[r2SCAN+rVV10] CuSe5Sr2Zr (Cmc21, no. 36): distance to the convex hull = 34 meV atom⁻¹, E_coh = 4.65 eV/atom, DOS at the Fermi level = 0.38 per eV per atom, Sommerfeld parameter γ from the bare DOS at EF = 8.01 mJ/(mol K²), calculated density = 5.41 g/cm^3
[DFT (r2SCAN)] YCu3P2 (P-3m1): distance to the convex hull = 54 meV atom⁻¹, E_coh = 4.41 eV/atom, DOS at the Fermi level = 0.06 per eV per atom, Sommerfeld parameter γ from the bare DOS at EF = 0.84 mJ/(mol K²), calculated density = 6.35 g/cm^3
[DFT (r2SCAN)] Hf2IrNi5 (Pbam, no. 55): distance to the convex hull = 9 meV atom⁻¹, E_coh = 5.94 eV/atom, DOS at the Fermi level = 0.53 per eV per atom, Sommerfeld parameter γ from the bare DOS at EF = 10.00 mJ/(mol K²), calculated density = 13.33 g/cm^3, formation enthalpy with spin-orbit coupling = -0.554 eV/atom
[DFT (r2SCAN)] PdRuTi2 (P4/mmm, no. 123): distance to the convex hull = 62 meV atom⁻¹, E_coh = 5.58 eV/atom, DOS at the Fermi level = 0.98 per eV per atom, Sommerfeld parameter γ from the bare DOS at EF = 9.28 mJ/(mol K²), calculated density = 8.38 g/cm^3
[DFT (r2SCAN)] Ir3Zn5 (Cmmm, no. 65): distance to the convex hull = 49 meV atom⁻¹, E_coh = 3.82 eV/atom, DOS at the Fermi level = 0.35 per eV per atom, Sommerfeld parameter γ from the bare DOS at EF = 6.64 mJ/(mol K²), calculated density = 13.73 g/cm^3, formation enthalpy with spin-orbit coupling = -0.217 eV/atom
[DFT (r2SCAN)] NiSc3 (Immm, no. 71): distance to the convex hull = 59 meV atom⁻¹, E_coh = 4.38 eV/atom, DOS at the Fermi level = 1.05 per eV per atom, Sommerfeld parameter γ from the bare DOS at EF = 9.88 mJ/(mol K²), calculated density = 4.01 g/cm^3
[DFT (r2SCAN)] ScSnZn (P63/mmc, no. 194): distance to the convex hull = 52 meV atom⁻¹, E_coh = 3.38 eV/atom, DOS at the Fermi level = 0.44 per eV per atom, Sommerfeld parameter γ from the bare DOS at EF = 3.12 mJ/(mol K²), calculated density = 6.40 g/cm^3, formation enthalpy with spin-orbit coupling = -0.456 eV/atom
[DFT (r2SCAN)] HfPd5Zn (P4/mmm, no. 123): distance to the convex hull = 88 meV atom⁻¹, E_coh = 4.67 eV/atom, DOS at the Fermi level = 0.35 per eV per atom, Sommerfeld parameter γ from the bare DOS at EF = 5.74 mJ/(mol K²), calculated density = 11.48 g/cm^3, formation enthalpy with spin-orbit coupling = -0.619 eV/atom
[DFT (r2SCAN)] LaMgSc2 (P4mm, no. 99): distance to the convex hull = 72 meV atom⁻¹, E_coh = 3.41 eV/atom, DOS at the Fermi level = 0.85 per eV per atom, Sommerfeld parameter γ from the bare DOS at EF = 8.00 mJ/(mol K²), calculated density = 3.79 g/cm^3
[DFT (r2SCAN)] CuFPPu (P4/nmm, no. 129): distance to the convex hull = 0.0 meV atom⁻¹, E_coh = 4.83 eV/atom, DOS at the Fermi level = 0.19 per eV per atom, Sommerfeld parameter γ from the bare DOS at EF = 1.76 mJ/(mol K²), calculated density = 9.56 g/cm^3, formation enthalpy with spin-orbit coupling = -1.954 eV/atom
[DFT (r2SCAN)] MgAg12Zn6 (R-3): distance to the convex hull = 20 meV atom⁻¹, E_coh = 2.41 eV/atom, DOS at the Fermi level = 0.26 per eV per atom, Sommerfeld parameter γ from the bare DOS at EF = 11.8 mJ/(mol K²), calculated density = 9.19 g/cm^3
[DFT (r2SCAN)] CaEu2MoO6 (P21/c, no. 14): distance to the convex hull = 0.0 meV atom⁻¹, E_coh = 5.88 eV/atom, DOS at the Fermi level = 0.40 per eV per atom, Sommerfeld parameter γ from the bare DOS at EF = 9.5 mJ/(mol K²), calculated density = 6.62 g/cm^3